r2SCAN+rVV10 with HSE06 band edges predicts that Cu vacancy in sulvanite-type Cu3VTe4 in P-43m has an acceptor ionization energy (-1/0) of 0.08 eV and a charge-state transition level (-1/0) under the CBM of 1.02 eV.
HSE gives the Hᵢ defect in tetragonal barium samarium platinum oxide BaSm₂PtO₅ in P4/mbm (remark: further charges may be stable; 4f levels left out) a charge-state transition level (-1/+1) referenced to the VBM of 2.84 eV and a charge-state transition level (-1/+1) under the CBM of 1.05 eV.
HSE gives the Be_Al defect in theta-Al₂O₃ (4i site at (0.09, 0, 0.3)) (remark: further charges may be stable) an acceptor ionization energy (-1/0) of 1.13 eV and a charge-state transition level (-1/0) under the CBM of 5.45 eV.
HSE predicts that the Hᵢ defect in luzonite-type In₃GaAs₄ in P4̄3m has a charge-state transition level (0/+1) referenced to the VBM of 0.58 eV and a donor ionization energy (0/+1) of 0.00 eV.
HSE predicts that the S_Cd defect in zinc-blende CdS (remark: further charges may be stable) has a charge-state transition level (+1/+2) referenced to the VBM of 0.22 eV, a charge-state transition level (+1/+2) under the CBM of 1.89 eV, a charge-state transition level (0/+1) referenced to the VBM of 0.91 eV and a donor ionization energy (0/+1) of 1.19 eV.
HSE gives the Sb_Si defect in orthorhombic SiB₃ in Imma (8i site at (0.23, 0.25, 0.56)) (remark: further charges may be stable) a charge-state transition level (0/+1) referenced to the VBM of 2.13 eV and a donor ionization energy (0/+1) of 0.05 eV.
r²SCAN predicts that the Sr_Hf–Ti_Hf complex in m-HfO₂ has a charge-state transition level (-3/-2) referenced to the VBM of 3.95 eV.
DD-RSH-CAM predicts that the Ge_As defect in monoclinic As₂Se₃ in C2/m (4i site at (0.3, 0, 0.86)) has a charge-state transition level (0/+1) referenced to the VBM of 0.50 eV, a donor ionization energy (0/+1) of 0.41 eV, an acceptor ionization energy (-1/0) of 0.51 eV and a charge-state transition level (-1/0) under the CBM of 0.40 eV.
HSE gives the Li_Sr defect in rhombohedral Sr₆YAl(BO₃)₆ in R3̄ (remark: further charges may be stable) an acceptor ionization energy (-1/0) of 0.89 eV and a charge-state transition level (-1/0) under the CBM of 5.94 eV.
r²SCAN gives the Ta_Hf defect in hafnium zirconium oxide HfZrO₄ in Pc (atomically ordered alloy) (remark: some electrons of Ta_Hf(-3) may be the host's own) a charge-state transition level (-3/-1) referenced to the VBM of 4.35 eV.
DD-RSH-CAM gives the Te_Zn defect in rhombohedral cadmium zinc telluride Cd₄ZnTe₅ in R3m a charge-state transition level (-2/-1) referenced to the VBM of 1.69 eV and a charge-state transition level (-2/-1) under the CBM of 0.29 eV.
HSE gives Mg on Na's site in Na3Tm2InSe6 in C2/m (site 4g at 0 0.33 0) (remark: 4f levels left out) a charge-state transition level (0/+1) referenced to the VBM of 2.16 eV and a donor ionization energy (0/+1) of 0.04 eV.
r2SCAN with HSE06 band edges gives the Oᵢ defect in orthorhombic YB₃O₆ in Ibam (remark: further charges may be stable) an acceptor ionization energy (-1/0) of 1.59 eV, a charge-state transition level (-1/0) under the CBM of 5.34 eV, a charge-state transition level (-2/-1) referenced to the VBM of 2.20 eV and a charge-state transition level (-2/-1) under the CBM of 4.73 eV.
r2SCAN with HSE06 band edges gives the v_B defect in dolomite-type BaTi(BO₃)₂ in R3̄ (remark: The perfect crystal gains by a distortion that a defect or a carrier set off in another calculation, so it is probably unstable at 0 K, and these numbers are for the undistorted form) a charge-state transition level (+1/+2) referenced to the VBM of 1.15 eV, a charge-state transition level (+1/+2) under the CBM of 3.09 eV, a charge-state transition level (0/+1) referenced to the VBM of 1.84 eV and a donor ionization energy (0/+1) of 2.40 eV.
r2SCAN with HSE06 band edges predicts that praseodymium incorporated on the copper sublattice in Cu6TaNbSe8 (copper tantalum niobium selenide) in F-43m, cubic (remark: further charges may be stable; 4f levels left out) has a charge-state transition level (+1/+2) referenced to the VBM of 0.74 eV, a charge-state transition level (+1/+2) under the CBM of 1.56 eV, a charge-state transition level (0/+1) referenced to the VBM of 1.65 eV and a donor ionization energy (0/+1) of 0.65 eV.
HSE predicts that C on O's site in La2O2(O2) in C2/m (site 4i at 0.43 0 0.57) has a charge-state transition level (+1/+2) referenced to the VBM of 1.58 eV, a charge-state transition level (+1/+2) under the CBM of 3.70 eV, a charge-state transition level (0/+1) referenced to the VBM of 2.55 eV, a donor ionization energy (0/+1) of 2.72 eV, an acceptor ionization energy (-1/0) of 3.64 eV and a charge-state transition level (-1/0) under the CBM of 1.64 eV.